At the r2SCAN+U level, RbVF4 in Cmmm shows an average volume of rubidium atoms by Bader partitioning of 27.8 Å³, an average volume of vanadium atoms by Bader partitioning of 7.6 Å³ and an average volume of fluorine atoms by Bader partitioning of 15.6 Å³.

According to r²SCAN, VMo5Al2 in P-4m2 has an elastic tensor component C11 of 442 GPa, an elastic tensor component C12 of 122 GPa, an elastic tensor component C13 of 125 GPa, an elastic tensor component C33 of 426 GPa, an elastic tensor component C44 of 111 GPa and an elastic tensor component C66 of 106 GPa.

According to r2SCAN+U, BaSrV2O6 in Cmc21 has a mean atomic volume of 12.7 Å^3/atom.

At the LDA level, Zn2Rh2Y (101) in P4/mbm (11.2 Å film) shows a density of states N(E) averaged over approximately EF ± 0.2 eV of 0.413 states/eV per atom.

According to PET-OMat-S (machine-learned potential), Ni2PtCo3 in P2/m has a formation energy of -0.01 eV per atom.

At the r²SCAN level, In2Tl2BrCl5 in P1 shows a formation energy of -1.20 eV per atom.

At the r²SCAN level, Sn7S2Se2Te3 in R-3m (-2.4% biaxial strain in the (0001) plane) shows a strain component in the direction normal to (0001) of 2.680 %.

According to PET-OMat-S+D3(BJ) (machine-learned potential), SrCdAsI in R-3m has a bulk modulus of 24 GPa.